DFT results

At the SevenNet-0 (machine-learned potential) level, elemental rhodium [Fm-3m, cubic] shows a unit cell volume (4 atoms) of 57.03 Å³ and a volume per atom of 14.26 Å³.
According to PET-MAD-S 1.6 (machine-learned potential), Ca2NH [P-3m1] has a volume of the conventional unit cell (4 atoms) of 64.97 Å³.